First-principles data

Calculations on TaFe6P4 (P-6m2) with r2SCAN yield an elastic stiffness constant C11 of 270 GPa, an elastic stiffness constant C12 of 71.8 GPa, an elastic stiffness constant C13 of 103 GPa, an elastic stiffness constant C33 of 323 GPa and an elastic stiffness constant C44 of 100 GPa.

With r2SCAN, we obtain for a dilute P solute in Ni7PdSi8 (P-1) (remark: it replaces Si; with a chemical potential of -0.1 eV for the replaced atom) a solution energy E_sol (elemental solute reference) of 0.08 eV.

Calculations on the dicobalt silicide/silicon(111) contact, with S segregation with r2SCAN with HSE06 band edges (remark: this method failed its lab check) yield an Ec − EF at the interface of 0.62 eV and an EF − Ev at the interface of 0.50 eV.

With r2SCAN+rVV10 with HSE06 band edges, we obtain for R-3m B6O(10-11) on P4bm Ba2TiSi2O8(100) a valence-band edge of B6O above that of Ba2TiSi2O8 of 3.17 eV and a conduction-band edge of B6O above that of Ba2TiSi2O8 of 0.11 eV.

Calculations on NaHTe (P21/m, no. 11) with AM05 (remark: doubtful) yield a harmonic mean of the directional hole effective masses of 0.678 m₀.

With r2SCAN, we obtain for the 119Sn Mössbauer spectrum of SnZrRa2O6 (Fm-3m, no. 225) a Sn isomer shift relative to CaSnO3 or SnO2 of 0.12 mm/s and a quadrupole splitting (QS) at the Sn site of 0.00 mm/s.

With PET-OMAD-S+D3(BJ) (machine-learned potential), we obtain for BaSeSO6 (R3) (+1.6% biaxial strain in the (0001) plane, other dimensions held) a strain-induced change in total energy of 2.242 meV atom⁻¹ and a mean in-plane stress (negative in compression) of 0.987 GPa.

With r2SCAN+U, we obtain for GaCoCuO4 (Imma, no. 74) (temp. 300 K) a cubic-to-harmonic force ratio in percent at classical thermal displacements of 17, a four-phonon percentage of the total scattering rate of heat-carrying phonons of 3 and a percentage contribution of tunneling to thermal conductivity of 1.

Calculations on AlNOF4 (Pmmn, no. 59) with r2SCAN+rVV10 yield an E_f of -2.48 eV/atom.

With MACE-MPA-0 (machine-learned potential), we obtain for CuIrTi2Zr2 (P4/mmm, no. 123) ((1+1) SL) a cell volume per atom of 17.3 Å³/atom.

Calculations on a Ni dopant on a Rh site in RhZnF5 (C2/c, no. 15) (growth conditions giving the lowest defect formation energy) with r2SCAN with HSE06 band edges (remark: further charges may be stable) yield a defect formation energy at mid-gap of -0.43 eV.

With r2SCAN+rVV10, we obtain for C14H11F2N3S (P-1, no. 2) a cell volume per atom of 9.9 Å³/atom.

Calculations on MgZn4S5 (R3m) (on the lattice of MgCd4S5) with r2SCAN yield an average distance from each atom to its closest neighbor of 2.496 Å and an average distance from the Zn site to its 4 nearest neighbors of 2.512 Å.

Calculations on AuAg2Ca4 (R-3m, no. 166) with r2SCAN yield a shear modulus of 10.5 GPa, a tensile modulus of 28.4 GPa, a negative ratio of transverse to axial strain of 0.36, a density ρ of 4.89 g/cm3, a B of 33.5 GPa and an A^U of 0.48.

With r2SCAN with spin–orbit coupling, we obtain for p-type carriers in dreyerite (bismuth vanadium tetraoxide) a Seebeck coefficient at 300 K and a carrier concentration of 1e+18 cm⁻³ of 556 uV/K, a Seebeck coefficient at 300 K and a carrier concentration of 1e+19 cm⁻³ of 360 uV/K, a Seebeck coefficient at 300 K and a carrier concentration of 1e+20 cm⁻³ of 178 uV/K and a Seebeck coefficient at 300 K and a carrier concentration of 1e+21 cm⁻³ of 66 uV/K.

With r2SCAN+rVV10, we obtain for La6SbAs2Te3 (C2/m, no. 12) a density of states at the Fermi level with spin-orbit coupling of 0.42 per eV per atom.

Calculations on Cr(NH3)4(OH)Cl2·2H2O (P-1, no. 2) with r2SCAN+U+rVV10 yield a mean net atomic charge of N from Bader analysis of -1.22 e, a mean net atomic charge of H from Bader analysis of 0.49 e, a mean net atomic charge of Cr from Bader analysis of 1.83 e, a mean net atomic charge of O from Bader analysis of -1.23 e and a mean net atomic charge of Cl from Bader analysis of -0.76 e.

With r2SCAN, we obtain for hexagonal zinc monoselenide (temp. 300 K) a phononic part of the thermal conductivity of 17 W/mK, a κ_lat without phonon-isotope scattering of 18 W/mK, a lattice thermal conductivity at a crystallite size of 100 nm of 7.7 W/mK, a phonon thermal diffusivity Dph of 9.8 mm²/s, an isochoric heat capacity per unit volume of 1.73 MJ/(m³ K) and a heat-capacity-weighted mean anharmonic linewidth relative to frequency (%) of 0.91. In experiments on ZnSe (F-43m), the thermal conductivity is 0.19 W/(cm K) (298 K).

With r2SCAN, we obtain for a defect pair of an O antisite on the N site and an O antisite on the N site in sinoite (disilicon dinitride oxide) a lowest energy found at a separation of 3.88 Å relative to the nearest-neighbor pair (charge state +2) of -0.40 eV.

With r2SCAN, we obtain for In4Mg2La3 (C2/m, no. 12) an interband part of Im ε(ω) at a photon energy of 0.5 eV of 43, an interband part of Im ε(ω) at a photon energy of 0.75 eV of 29, an interband part of Im ε(ω) at a photon energy of 1 eV of 30, an interband part of Im ε(ω) at a photon energy of 1.25 eV of 25, an interband part of Im ε(ω) at a photon energy of 1.5 eV of 22 and an interband part of Im ε(ω) at a photon energy of 2 eV of 20.

With r2SCAN, we obtain for 4H-carborundum (P63mc, no. 186) (temp. 300 K) a phononic part of the thermal conductivity of 400 W/mK, a κ_lat without phonon-isotope scattering of 450 W/mK, a lattice thermal conductivity at a crystallite size of 100 nm of 91 W/mK, a phonon thermal diffusivity Dph of 180 mm²/s, an isochoric heat capacity per unit volume of 2.14 MJ/(m³ K) and a heat-capacity-weighted mean anharmonic linewidth relative to frequency (%) of 0.13. In experiments on it, the thermal conductivity is 4.9 W/(cm K) (4H, 300 K).

Calculations on AlInCaS4 (Cmcm, no. 63) (temp. 300 K) with r2SCAN yield a median heat-carrier MFP of 34 nm, a median group speed of heat-conducting phonon modes of 2.5 km s⁻¹ and a thermal-conductivity-weighted median phonon lifetime of 14 ps.

Calculations on Mg3CaSr4 (Pmmm, no. 47) with r2SCAN yield a principal EFG component Vzz at the Ca site of 1.21 ×10²¹ V/m², an EFG asymmetry parameter η at the Ca site of 0.74, an unsigned quadrupole coupling constant (QCC) of Ca of 1.19 MHz and a position of the highest-frequency peak in the calcium NQR spectrum of 0.240 MHz.

With r2SCAN, we obtain for the (0001) face of Mn2NiO6 (P-31m, no. 162) (outermost layer a half-occupied layer of Ni, subsurface 3 O) a vertical relaxation of surface nickel (negative towards the centre of the slab) of -0.51 Å.